Calculations on Mo4Tc6O27 in No. 164 with r2SCAN+U yield a magnetic moment of 2.71 μB per formula unit.
With DFT (LDA), we obtain for NiMn2Se4 in No. 227 a magnetic moment of 5.26 μB per formula unit.
With DFT-PBE, we obtain for WS2 in No. 194 a magnetic moment of 0.00 μB per formula unit.
With r2SCAN+rVV10, we obtain for BaCuInS3 in No. 8 a magnetic moment of 0.00 μB per formula unit.